Computed values

SevenNet-0 (machine-learned potential) run on LaZnAsO (R-3m) finished: cell volume V (hexagonal axes) = 476.4 Å³, number of formula units Z = 6